When tetragonal Ga2Ir2Ca (space group I4/mmm, No. 139) is calculated with DFT-r2SCAN, the absorption of a small sphere in water (400 to 700 nm) is 15 μm²/μm³ and the absorption of a small sphere in water (700 to 1350 nm) is 5.4 μm²/μm³.

We ran DFT-r2SCAN on triclinic Cu5Pd4Si (space group P-1, No. 2) and found that its absorption of a small sphere in water (400 to 700 nm) is 20 μm²/μm³ and its absorption of a small sphere in water (700 to 1350 nm) is 4.5 μm²/μm³.

When La2Ir3ZnAs4 (space group P-4m2) is calculated with DFT-r2SCAN, the absorption of a small sphere in water (400 to 700 nm) is 14 μm²/μm³ and the absorption of a small sphere in water (700 to 1350 nm) is 8.0 μm²/μm³.

When tetragonal Ag3La6N2 (space group I4/mmm, No. 139) is calculated with DFT-r2SCAN, the absorption of a small sphere in water (400 to 700 nm) is 31 μm²/μm³ and the absorption of a small sphere in water (700 to 1350 nm) is 8.1 μm²/μm³.